Computed values

Task: estimate the DFT (PBE) result for schiavinatoite (NbBO4).
Answer: unit cell volume 217.7 Å³ and number of formula units Z 4

Task: estimate the DFT (r2SCAN) result for AuGaSeTe (space group I212121, #24).
Answer: unit cell volume (16 atoms) 437.6 Å³

Q: What does r2SCAN+rVV10 give for CaPtBe (space group P21/c)?
A: The unit cell volume (12 atoms) is 215.9 Å³ and the volume per atom is 17.99 Å³.

Task: estimate the GAM result for CuAlSTe (space group Cc, #9).
Answer: unit cell volume (16 atoms) 385.7 Å³

Q: What does PBE+D3 give for L12 LaPb3 (space group Pm-3m)?
A: The unit cell volume (4 atoms) is 118.2 Å³.

Task: estimate the r2SCAN+SOC result for LaPtPdIn (space group R3m, #160).
Answer: unit cell volume (hexagonal axes) 267.9 Å³ and number of formula units Z 3

Task: estimate the r2SCAN+rVV10 result for YIF8 (space group P1, #1).
Answer: unit cell volume (20 atoms) 382.4 Å³ and volume per atom 19.12 Å³

Q: What does r2SCAN+rVV10 give for Cu3VS3 (space group Imm2)?
A: The unit cell volume (14 atoms) is 232.1 Å³.